HgSr [Pm-3m, no. 221] by DFT (r2SCAN) → C11 52.3 GPa, C12 23.0 GPa, C44 20.0 GPa
Na2MnS2O8 [C2/c, no. 15] by r2SCAN+U → C11 88.2 GPa, C12 32.7 GPa, C13 28.6 GPa, C22 74.0 GPa, C23 28.9 GPa, C33 82.5 GPa